Simulation summary

[r2SCAN+rVV10 with HSE06 band edges] Cd4TeSeS2 (I-42m), S vacancy, in the growth that favours it most (remark: further charges may be stable): defect formation energy at the valence band maximum (q = +2) = -0.60 eV, defect formation energy at the valence band maximum (q = +1) = 0.80 eV, defect formation energy at the valence band maximum (q = 0) = 1.41 eV
[HSE06] Sc6SnS4 (Cmcm, No. 63): calculated band-gap energy = 0.00 eV
[r2SCAN] Ag2CuInS4 (I-4): C16 = -1.1 GPa
[r2SCAN] Sc20Zr7N26 (R-3m): minimum plasma frequency over polarization directions = 3.57 eV, ratio of the second-largest to the largest principal plasma energy = 0.92, flat-surface absorptance averaged over the solar spectrum = 50 %, luminous transmittance in daylight (200 nm film) = 8 %, quasi-static Q_LSPR (−ε_1/ε_2) at 555 nm = 0.00, reflectance at 555 nm = 8 %
[PET-OMat-S (machine-learned potential)] Sb2Ga2AlN5 (R3m): formation energy per atom = -0.09 eV atom⁻¹
[MS2] trirutile-type NiTa2O6: calculated band-gap energy = 2.78 eV
[r2SCAN + SOC] Y(CN2)F (P21/m, No. 11), p-type carriers: maximum power factor divided by relaxation time at 300 K with a Seebeck coefficient magnitude of at least 100 μV/K = 9.6 ×10¹⁰ W/(m K² s)
[r2SCAN] Y6CO5 (C2/m): interband imaginary permittivity ε″ at 3 eV = 1.5, interband imaginary permittivity ε″ at 5 eV = 2.0
[r2SCAN] Ta2Co3Ru (P63/mmc, No. 194): mean net atomic charge of Ta from Bader analysis = 1.07 e, mean net atomic charge of Co from Bader analysis = -0.37 e, mean net atomic charge of Ru from Bader analysis = -1.03 e
[r2SCAN] ScCoCuGa (F-43m, No. 216): reflectivity (450 nm) = 43 %, reflectivity (550 nm) = 44 %, reflectivity (633 nm) = 49 %, reflectivity (650 nm) = 49 %
[r2SCAN] WFe4Ir (F-43m, No. 216): magnetic moment = 1.52 μB/atom
[HSE06] SrCu3(10-10) slab (P63/mmc, No. 194), 10.8 Å film (remark: doubtful: it includes the strain energy of another functional's geometry): surface formation energy = 1.05 J/m^2
[r2SCAN] Ni5H4 (R-3m, No. 166): cell volume per atom = 6.7 Å^3/atom
[r2SCAN+rVV10] K2Cr2AsSe6 (C2/m): conduction-band effective mass = 2.80 m₀
[HSE06] CsLaSeTe (R3m): calculated band-gap energy = 2.40 eV
[r2SCAN] Ca3Rh4Ge4 (I-43m): avg. Bader vol. (Ca) = 14.5 Å^3, avg. Bader vol. (Rh) = 21.8 Å^3, avg. Bader vol. (Ge) = 21.4 Å^3